Calculated properties

We ran r²SCAN+rVV10 shifted to the HSE06 gap on CaBr2·4H2O (No. 2) and found that its index of refraction at 589 nm along a principal axis tilted 41° from a is 1.66, its n at 589 nm along the indicatrix axis 38° from the crystallographic c axis is 1.70 and its refractive index at 589 nm in a direction 45° from the b axis is 1.71.
We ran r²SCAN+rVV10 shifted to the HSE06 gap on Cs2PtBr2Cl2 (No. 25) and found that its real part of the refractive index for E ∥ a at 589 nm is 1.66, its refractive index for 589 nm light polarised parallel to the b-axis is 1.83 and its refractive index along the c axis at 589 nm is 1.82.
When Li3SmDy2S6 (No. 12) is calculated with r²SCAN shifted to the HSE06 gap, the RI (λ = 589 nm, ⊥ ab plane) is 2.37, the real part of the refractive index for E ∥ a at 589 nm is 2.49 and the refractive index for 589 nm light polarised parallel to the b-axis is 2.49.
We ran r²SCAN shifted to the HSE06 gap on Ag2Cd3P10 (R3m) and found that its index of refraction at 589 nm for light polarized perpendicular to the c-axis is 3.94 and its refractive index along the c axis at 589 nm is 3.86.
We ran r²SCAN+U+rVV10 shifted to the HSE06 gap on CsNiRuCl6 (No. 149) and found that its index of refraction at 589 nm for light polarized perpendicular to the c-axis is 1.95 and its refractive index along the c axis at 589 nm is 1.84.
When MgFe2(PO4)2 (No. 1) is calculated with r²SCAN+U shifted to the HSE06 gap, the index of refraction at 589 nm along a principal axis tilted 44° from a is 1.71, the refractive index at 589 nm in a direction 25° from the b axis is 1.72 and the index of refraction at 589 nm along a principal axis tilted 46° from a is 1.73.
We ran r²SCAN shifted to the HSE06 gap on Pr4Si2O7Se3 (No. 141) and found that its index of refraction at 589 nm for light polarized perpendicular to the c-axis is 2.38 and its refractive index along the c axis at 589 nm is 2.37.
When RbPb2LaCl8 (Pmmm) is calculated with r²SCAN+rVV10 shifted to the HSE06 gap, the real part of the refractive index for E ∥ a at 589 nm is 1.98, the refractive index for 589 nm light polarised parallel to the b-axis is 1.99 and the refractive index along the c axis at 589 nm is 1.99.
When Mg2HF3 (Amm2) is calculated with r²SCAN shifted to the HSE06 gap, the real part of the refractive index for E ∥ a at 589 nm is 1.49, the refractive index for 589 nm light polarised parallel to the b-axis is 1.45 and the refractive index along the c axis at 589 nm is 1.47.
When C12H16N2O12 (No. 2) is calculated with r²SCAN+rVV10 shifted to the HSE06 gap, the index of refraction at 589 nm along a principal axis tilted 48° from a is 1.50, the n at 589 nm along the indicatrix axis 38° from the crystallographic c axis is 1.70 and the refractive index at 589 nm in a direction 30° from the b axis is 1.75.
We ran r²SCAN shifted to the HSE06 gap on K2Al2Sb2O7 (No. 164) and found that its index of refraction at 589 nm for light polarized perpendicular to the c-axis is 1.83 and its refractive index along the c axis at 589 nm is 1.75.
When Na4CP2O7·2H2O (No. 81) is calculated with r²SCAN+rVV10 shifted to the HSE06 gap, the index of refraction at 589 nm for light polarized perpendicular to the c-axis is 1.55 and the refractive index along the c axis at 589 nm is 1.60.